Computed values

We ran r2SCAN+rVV10 on 2H-WSe$_{2}$ and found that its conventional cell volume (6 atoms) is 124.6 Å³ and its volume per atom is 20.76 Å³.
When Be$_{2}$Si [Fm$\bar{3}$m] is calculated with LAK, the unit cell volume is 147.6 Å³, the number of atoms in the cell is 12 and the volume per atom is 12.30 Å³.
We ran r²SCAN on Ca$_{2}$CuP [Amm2] and found that its volume of the conventional unit cell is 178.4 Å³ and its number of formula units Z is 2.
When CdHg$_{2}$ZnS$_{4}$ [P3m1] is calculated with r²SCAN, the unit cell volume is 194.2 Å³, the number of atoms in the cell is 8 and the volume per atom is 24.28 Å³.
When LaIrPt [P$\bar{6}$m2] is calculated with r²SCAN, the conventional cell volume (Z = 1) is 67.65 Å³.
We ran r2SCAN+rVV10 on BiTeI [F$\bar{4}$3m] and found that its cell volume (48 atoms) is 1914 Å³.
We ran SevenNet-l3i5 (machine-learned potential) on Y$_{2}$Ir$_{6}$B [Fm$\bar{3}$m] and found that its cell volume (36 atoms) is 567.0 Å³.
When Cs2Fe5Sb4 [Cmcm] is calculated with PBE, the conventional cell volume (44 atoms) is 1074 Å³.
When cubic antiperovskite Ba$_{3}$SnN is calculated with r²SCAN, the cell volume V (5 atoms) is 169.5 Å³.
We ran LAK on Ge3SiO8 [Cmmm] and found that its unit-cell volume is 219.4 Å³ and its number of formula units Z is 2.
We ran SevenNet-0 (machine-learned potential) on Sn2SSe [R-3m] and found that its unit cell volume (hexagonal axes) is 633.3 Å³ and its number of formula units Z is 6.
We ran LDA on Co$_{4}$FeRu$_{3}$ [Im$\bar{3}$m] (remark: doubtful) and found that its conventional cell volume (16 atoms) is 183.6 Å³.
When Sr3Ru2O7 [I4/mmm] is calculated with PBEsol, the cell volume (Z = 2) is 307.9 Å³.
We ran r²SCAN on NbCrNi [Amm2] and found that its volume of the conventional unit cell is 326.4 Å³ and its number of atoms in the cell is 24.
When NbCo$_{2}$ [Fd$\bar{3}$m] is calculated with PET-OMat-S (machine-learned potential), the cell volume V (24 atoms) is 303.5 Å³ and the volume per atom is 12.65 Å³.
When CaNiF$_{5}$ [Immm] is calculated with PBEsol (remark: doubtful: it relaxed to a cell whose proportions differ from the given one's by over 8%), the cell volume V (Z = 2) is 191.1 Å³ and the volume per atom is 13.65 Å³.
We ran r²SCAN on LaPtNbO$_{6}$ [Pc] and found that its cell volume V (Z = 8) is 919.4 Å³.
We ran HSE06 on Hf$_{3}$ZrCo$_{4}$Ni$_{4}$In$_{4}$ [P$\bar{4}$3m] and found that its unit cell volume is 249.8 Å³ and its number of formula units Z is 1.
When OsIr$_{3}$ [Cmmm] is calculated with BEEF-vdW, the cell volume is 116.3 Å³, the number of formula units Z is 2 and the volume per atom is 14.54 Å³.
We ran r2SCAN+rVV10 on Rb2NaScCl6 [Fm-3m] and found that its cell volume V (40 atoms) is 1085 Å³.
When Mn$_{2}$Ni$_{4}$Zn [P2/m] is calculated with r²SCAN, the conventional cell volume (28 atoms) is 327.0 Å³.
When Ca$_{2}$Ni$_{4}$InGe$_{3}$ [P$\bar{4}$m2] is calculated with r²SCAN, the unit cell volume (10 atoms) is 169.3 Å³.
When Nb4GeC2As [P-6m2] is calculated with r²SCAN, the volume of the conventional unit cell is 114.9 Å³ and the number of formula units Z is 1.
When MnO [P6$_{3}$/mmc] is calculated with r²SCAN, the unit cell volume is 215.2 Å³ and the number of atoms in the cell is 20.